Computed values

Sr4Ti3GeO12 (P4/m) by r2SCAN meta-GGA -> magnetization M 0.0 μB/atom
Mn₂Zr₃S₈ (No. 12) by r2SCAN meta-GGA -> average electron effective mass 0.80 m_0
NaLaP₂O₇ (No. 62) by r2SCAN meta-GGA -> cell volume per atom 13 Å³ per atom
SrCuHg₂F₈ (No. 2) by r²SCAN+U -> electric field gradient V_zz at Sr -3.20 ×10²¹ V/m², strontium electric field gradient (EFG) asymmetry parameter 0.40, abs(C_Q) for Sr 23.6 MHz, highest ν_NQR(Sr) 3.88 MHz, electric field gradient V_zz at Cu -16.9 ×10²¹ V/m², copper electric field gradient (EFG) asymmetry parameter 0.13
LiInI₂ (No. 62) by r²SCAN+rVV10 -> cell volume per atom 35 Å³ per atom
Co₃ZnAl₂ (No. 123) by HSE06 hybrid DFT -> calculated energy band gap 0.0 eV
CaMg₂MnSe₄ (No. 139) by r²SCAN shifted to the HSE06 gap -> refractive index extrapolated to infinite wavelength 2.50, high-frequency dielectric constant 6.27, refractive index at a wavelength of 589 nm 2.68, optical anisotropy Δn in the long-wavelength limit 0.026, 589 nm birefringence 0.047, optical absorption edge at 1 μm⁻¹ (direct transitions only) 2.85 eV
PO2F (P212121), electrons by HSE06+SOC -> maximum S²σ/τ at 300 K 3.2 ×10¹⁰ W/(m K² s), maximum S²σ/τ at 600 K 8.7 ×10¹⁰ W/(m K² s), maximum S²σ/τ at 900 K 16 ×10¹⁰ W/(m K² s)
Pa₂Fe₃Co (No. 166) by r2SCAN meta-GGA -> principal plasma energy ratio ħω_p,mid/ħω_p,max 1, flat-surface solar absorptance 37 %, T_vis (daylight, 10 nm thick film) 12 %, quasi-static Q_LSPR (−ε_1/ε_2) at 633 nm 0.00, reflectivity R(λ = 633 nm) 62 %, reflectance difference between polarizations at 633 nm 3 points
K₄YNp₃O₁₂ (No. 12) by r²SCAN+U -> formation enthalpy -3.0 eV per atom
ZrTiNb₂ (No. 99) by r2SCAN meta-GGA -> cell volume per atom 19 Å³ per atom
TiAl3 (I4/mmm), dilute Ru solute by r2SCAN meta-GGA (remark: it replaces Ti) -> heat of solution ΔH_sol at the solubility limit 0.96 eV, solute relaxation volume -6.5 Å³ per solute atom, impurity moment μ_imp 0.3 μ_B
Sc₃HfSi₈ (No. 25) by r2SCAN meta-GGA -> shear modulus μ 82.2 GPa, Young's modulus of elasticity 194 GPa, Poisson coefficient 0.18, ρ 4.47 g cm⁻³, bulk modulus 96.0 GPa, universal elastic anisotropy index 0.89
Cs2RbKCd4Sb4 (C2/m), at 4 GPa by r2SCAN meta-GGA -> a 21.78 Å, b 4.767 Å, unit-cell edge length c 8.249 Å, ρ 5.560 g cm⁻³, ⟨d_NN⟩ 3.062 Å, distance from cesium to the closest atom in its first coordination shell 3.820 Å
NiCu₂In₃ (No. 156), with the lattice vectors of NiAg₂In₃ by DFT (PBEsol) -> mean density of states in a window of roughly ±0.2 eV centred on E_F 0.468 states/eV per atom
IrSiTe (P21/c) by r²SCAN+SOC (remark: The undoped crystal's own electrons and holes change the coefficient by 10 μV/K or more up to 10¹⁸ per cm³ at 900 K, and the second set's often at heavier doping and lower temperature too. Those values hang on the gap, and on giving electrons and holes the same relaxation time. r2SCAN usually makes a gap too narrow. HSE06 gives these bands a gap of 1.51 eV) -> thermoelectric power of the undoped crystal along its lowest-resistivity direction at 600 K 704 uV/K, thermoelectric power of the undoped crystal along its lowest-resistivity direction at 900 K 452 uV/K, undoped Seebeck coefficient along the second-best conducting direction at 600 K 295 uV/K, undoped Seebeck coefficient along the second-best conducting direction at 900 K 229 uV/K, Seebeck coefficient S of the undoped material at 600 K along the principal axis of lowest conductivity -254 uV/K, Seebeck coefficient S of the undoped material at 900 K along the principal axis of lowest conductivity -127 uV/K